DFT results

Crystal, Symmetry, Method, Result, measured
B1 tantalum(IV) carbide (TaC), -, r2SCAN meta-GGA, ΔE_hull 0.0 meV/atom; E_coh per atom 8.47 eV/atom; DOS at EF 0.30 per eV per atom; Sommerfeld parameter γ from the bare DOS at EF 1.40 mJ/(mol K²); crystallographic density Dx 14.43 g/cm^3; ΔHf (incl. SOC) -0.679 eV/atom, "cohesive energy 8.49 eV per atom (NaCl type), Sommerfeld coefficient 3.2 mJ/(mol K²) (nearly stoichiometric, composition closest to 1:1), density 14.65 g/cm³ (NaCl type, X-ray), formation enthalpy -146.5 kJ/mol, or -0.7592 eV/atom (298 K)"
IrTc3, P63/mmc, r2SCAN meta-GGA, ΔE_hull 0.0 meV/atom; E_coh per atom 6.72 eV/atom; DOS at EF 0.94 per eV per atom; Sommerfeld parameter γ from the bare DOS at EF 8.88 mJ/(mol K²); crystallographic density Dx 14.26 g/cm^3; ΔHf (incl. SOC) -0.249 eV/atom, -
Tb16B4Br23, C2/m, r2SCAN+rVV10, ΔE_hull 1 meV/atom; DOS at EF 0.12 per eV per atom; Sommerfeld parameter γ from the bare DOS at EF 12.5 mJ/(mol K²); crystallographic density Dx 6.08 g/cm^3; total magnetic moment without the 4f contribution 1 μB per formula unit, -
In7Pd4La3, C2/m, r2SCAN meta-GGA, ΔE_hull 9 meV/atom; E_coh per atom 3.97 eV/atom; DOS at EF 0.52 per eV per atom; Sommerfeld parameter γ from the bare DOS at EF 17.2 mJ/(mol K²); crystallographic density Dx 8.39 g/cm^3, -
Ta3C, R-3m, r2SCAN meta-GGA, ΔE_hull 98 meV/atom; E_coh per atom 8.30 eV/atom; DOS at EF 0.44 per eV per atom; Sommerfeld parameter γ from the bare DOS at EF 4.20 mJ/(mol K²); crystallographic density Dx 15.3 g/cm^3; ΔHf (incl. SOC) -0.443 eV/atom, -
Mo3Hf, Immm, r2SCAN meta-GGA, ΔE_hull 69 meV/atom; E_coh per atom 5.87 eV/atom; DOS at EF 0.58 per eV per atom; Sommerfeld parameter γ from the bare DOS at EF 5.48 mJ/(mol K²); crystallographic density Dx 11.56 g/cm^3; ΔHf (incl. SOC) -0.059 eV/atom, -
NbZrSrBaO6, F-43m, r2SCAN meta-GGA, ΔE_hull 42 meV/atom; E_coh per atom 6.61 eV/atom; DOS at EF 0.22 per eV per atom; Sommerfeld parameter γ from the bare DOS at EF 5.2 mJ/(mol K²); crystallographic density Dx 5.99 g/cm^3, -
Zn6Ag5Pt, Immm, r2SCAN meta-GGA, ΔE_hull 34 meV/atom; E_coh per atom 2.55 eV/atom; DOS at EF 0.25 per eV per atom; Sommerfeld parameter γ from the bare DOS at EF 7.0 mJ/(mol K²); crystallographic density Dx 10.19 g/cm^3; ΔHf (incl. SOC) -0.135 eV/atom, -